Computed values

r2SCAN run on rhombohedral Mn₂IrH₆ in R3̄m finished: unit cell volume (hexagonal axes) = 214.9 Å³, number of atoms in the cell = 27